| crystal | symmetry | theory | result |
|---|---|---|---|
| GaSc₃N₄ | No. 59 | DFT (PBEsol) | cell volume V 171.5 Å³; number of formula units Z 2 |
| IrGe2 | Fm-3m | LAK | unit cell volume (12 atoms) 212.3 Å³; volume per atom 17.69 Å³ |
| RbK2I3 | Immm | r2SCAN meta-GGA | unit-cell volume (Z = 2) 559.8 Å³; volume per atom 46.65 Å³ |
| La2Ga3Al3 | Pm | r2SCAN meta-GGA | unit cell volume 175.8 Å³; number of formula units Z 1 |
| Hf4S2Se5Te | P3m1 | rVV10 | unit cell volume 307.4 Å³; number of formula units Z 1 |
| AgMgSe₂O₆ | No. 12 | r2SCAN meta-GGA | unit cell volume 293.2 Å³; number of formula units Z 2 |
| AlAgSe₂ | No. 166 | DFT (PBEsol) | unit-cell volume (hexagonal axes, 12 atoms) 273.4 Å³ |
| Sc2Ni3Ge2 | Cm | DFT (PBEsol) | unit cell volume 202.9 Å³; number of atoms in the cell 14 |